r2SCAN+rVV10 gives the dilute limit of Si doping in hexagonal Bi$_{5}$TiLa$_{3}$ (P6$_{3}$/mcm, no. 193) (remark: it replaces Bi) a heat of solution ΔH$_{sol}$ at the solubility limit of 1.64 eV and a volume change ΔV of -7.8 Å³ per solute atom.
r2SCAN meta-GGA gives the dilute limit of As doping in B20 iron germanide (remark: it replaces Ge) a heat of solution ΔH$_{sol}$ at the solubility limit of 0.28 eV and a volume change ΔV of 1.1 Å³ per solute atom.
r2SCAN meta-GGA gives the dilute limit of Si doping in tetragonal Ir$_{5}$CoMg$_{2}$B$_{2}$ (P4/mbm, no. 127) (remark: it replaces Co) a heat of solution ΔH$_{sol}$ at the solubility limit of -0.17 eV and a volume change ΔV of -2.2 Å³ per solute atom.
r2SCAN meta-GGA predicts that the dilute limit of Ta doping in eta2-AlCu (C2/m, no. 12) (remark: it replaces Al) has a heat of solution ΔH$_{sol}$ at the solubility limit of 2.25 eV and a volume change ΔV of 3.8 Å³ per solute atom.